Task: estimate the r2SCAN+rVV10 result for triclinic C28H34N4 (No. 2).
Answer: E_hull 139 meV per atom, cohesive energy Ec 4.82 eV/atom and theoretical density 1.27 g/cc

Q: What does r2SCAN give for rhombohedral Sr6PdPt (No. 148)?
A: The E_hull is 11 meV per atom, the cohesive energy Ec is 3.03 eV/atom, the theoretical density is 3.98 g/cc and the heat of formation with spin-orbit effects included is -0.439 eV/atom.

Task: estimate the r2SCAN result for Pr2Mo4O15 (P-1) (remark: 4f levels left out).
Answer: E_hull 10 meV per atom and theoretical density 4.59 g/cc

Task: estimate the r2SCAN+rVV10 result for orthorhombic GaSb3Se6 (No. 36).
Answer: E_hull 91 meV per atom, cohesive energy Ec 3.06 eV/atom, theoretical density 5.22 g/cc and heat of formation with spin-orbit effects included -0.293 eV/atom

Task: estimate the r2SCAN result for rhombohedral Li2PaSbO6 (No. 148).
Answer: E_hull 19 meV per atom, cohesive energy Ec 5.53 eV/atom, theoretical density 6.52 g/cc and heat of formation with spin-orbit effects included -2.624 eV/atom

Task: estimate the r2SCAN+U result for Rb3MgNi2F9 (P-3m1).
Answer: E_hull 1 meV per atom and theoretical density 4.67 g/cc

Q: What does r2SCAN give for CsAl3(Se2O5)3(SeO3)2 (P-62c)?
A: The E_hull is 0.0 meV per atom, the cohesive energy Ec is 4.22 eV/atom and the theoretical density is 3.97 g/cc.

Q: What does r2SCAN give for rhombohedral Lu3BiSn4O14 (No. 166)?
A: The E_hull is 7 meV per atom, the cohesive energy Ec is 5.59 eV/atom, the theoretical density is 8.51 g/cc and the heat of formation with spin-orbit effects included is -2.465 eV/atom.

Task: estimate the r2SCAN+U result for monoclinic Ba5Co5O13F (No. 9).
Answer: E_hull 13 meV per atom and theoretical density 5.85 g/cc

Q: What does r2SCAN give for triclinic Rb2KIF6 (No. 2)?
A: The E_hull is 70 meV per atom, the cohesive energy Ec is 3.23 eV/atom, the theoretical density is 3.70 g/cc and the heat of formation with spin-orbit effects included is -2.344 eV/atom.

Q: What does r2SCAN give for ZnSnSi4O10 (P4/ncc)?
A: The E_hull is 98 meV per atom, the cohesive energy Ec is 5.79 eV/atom, the theoretical density is 3.69 g/cc and the heat of formation with spin-orbit effects included is -2.553 eV/atom.

Q: What does r2SCAN+U give for orthorhombic SrCuVO4(OH) (No. 19)?
A: The E_hull is 0.0 meV per atom and the theoretical density is 4.39 g/cc.

Q: What does r2SCAN+rVV10 give for PaOSBr (R3m)?
A: The E_hull is 4 meV per atom, the cohesive energy Ec is 6.06 eV/atom, the theoretical density is 6.83 g/cc and the heat of formation with spin-orbit effects included is -2.505 eV/atom.

Task: estimate the r2SCAN result for monoclinic CaCuCrS3 (No. 11).
Answer: E_hull 61 meV per atom, cohesive energy Ec 4.33 eV/atom and theoretical density 3.89 g/cc

Q: What does r2SCAN give for AlTaO4 (P21/c)?
A: The E_hull is 64 meV per atom, the cohesive energy Ec is 6.96 eV/atom, the theoretical density is 7.27 g/cc and the heat of formation with spin-orbit effects included is -3.142 eV/atom.
Experiment gives AlTaO4 (alumotantite, Pbcn) a density of 7.47 g/cm³.

Q: What does r2SCAN give for RbLi6OsO6 (R-3m)?
A: The E_hull is 0.0 meV per atom, the cohesive energy Ec is 4.38 eV/atom, the theoretical density is 4.92 g/cc and the heat of formation with spin-orbit effects included is -1.855 eV/atom.

Q: What does r2SCAN give for monoclinic Pu2Br2F3 (No. 12)?
A: The E_hull is 35 meV per atom, the cohesive energy Ec is 4.87 eV/atom, the theoretical density is 8.37 g/cc and the heat of formation with spin-orbit effects included is -3.115 eV/atom.

Task: estimate the r2SCAN+U result for triclinic Li2Cu5Si4O14 (No. 2).
Answer: E_hull 22 meV per atom and theoretical density 4.11 g/cc

Q: What does r2SCAN+rVV10 give for orthorhombic hafnium triselenide (No. 63)?
A: The E_hull is 7 meV per atom, the cohesive energy Ec is 4.86 eV/atom, the theoretical density is 7.18 g/cc and the heat of formation with spin-orbit effects included is -1.162 eV/atom.

Task: estimate the r2SCAN+rVV10 result for monoclinic K2ErTmTe4 (No. 10) (remark: 4f levels left out).
Answer: E_hull 0.0 meV per atom, theoretical density 5.62 g/cc and heat of formation with spin-orbit effects included -1.619 eV/atom

Q: What does r2SCAN+rVV10 give for NpBr2Cl3 (Imm2)?
A: The E_hull is 138 meV per atom, the cohesive energy Ec is 3.53 eV/atom, the theoretical density is 3.55 g/cc and the heat of formation with spin-orbit effects included is -1.579 eV/atom.

Task: estimate the r2SCAN result for monoclinic PdGeSbO6 (No. 15).
Answer: E_hull 78 meV per atom, cohesive energy Ec 4.29 eV/atom, theoretical density 6.73 g/cc and heat of formation with spin-orbit effects included -1.227 eV/atom

Task: estimate the r2SCAN+U result for monoclinic Rb3U2Ge2O11 (No. 14).
Answer: E_hull 0.0 meV per atom and theoretical density 5.38 g/cc

Task: estimate the r2SCAN result for tetragonal Na3MoO4Cl (No. 129).
Answer: E_hull 1 meV per atom, cohesive energy Ec 4.60 eV/atom and theoretical density 2.98 g/cc

Task: estimate the r2SCAN+rVV10 result for orthorhombic CaYCuTe2Se (No. 63).
Answer: E_hull 36 meV per atom, cohesive energy Ec 4.53 eV/atom, theoretical density 5.63 g/cc and heat of formation with spin-orbit effects included -1.459 eV/atom

Task: estimate the r2SCAN+U+rVV10 result for monoclinic Ga2VBr8 (No. 12).
Answer: E_hull 0.0 meV per atom and theoretical density 4.15 g/cc

Task: estimate the r2SCAN result for hexagonal molybdenum trioxide (No. 173).
Answer: E_hull 52 meV per atom, cohesive energy Ec 5.56 eV/atom and theoretical density 4.89 g/cc
Experimentally, MoO3 (orthorhombic, Pnma) has a cohesive energy of 2136 kJ/mol (atomization energy at 0 K) and a density of 4.692 g/cm³.

Task: estimate the r2SCAN+U result for cubic Cs2LiNpBr6 (No. 225).
Answer: E_hull 2 meV per atom and theoretical density 4.60 g/cc

Q: What does r2SCAN give for orthorhombic cadmium selenite (No. 62)?
A: The E_hull is 0.0 meV per atom, the cohesive energy Ec is 3.54 eV/atom and the theoretical density is 5.84 g/cc.

Q: What does r2SCAN+rVV10 give for C15H17FeI2N2O3 (P-1)?
A: The E_hull is 259 meV per atom, the cohesive energy Ec is 4.70 eV/atom, the theoretical density is 2.23 g/cc and the heat of formation with spin-orbit effects included is -0.166 eV/atom.

Q: What does r2SCAN+U give for Y2Mo2O7 (I41/a)?
A: The E_hull is 0.0 meV per atom and the theoretical density is 5.86 g/cc.

Q: What does r2SCAN give for trigonal Cs3RbMo2O8 (No. 164)?
A: The E_hull is 1 meV per atom, the cohesive energy Ec is 4.91 eV/atom and the theoretical density is 4.22 g/cc.